Calculated properties

Formula & Symmetry & Functional & Formation energy from the elements [eV/atom] & measured \\
\hline
Ti₃Ga & Pm-3n, cubic & r²SCAN & -0.33 & - \\
ZrI₂ & P-1, triclinic & r²SCAN+rVV10 & -0.99 & ZrI2 (phase not stated): formation enthalpy -0.896 eV/atom (298 K) \\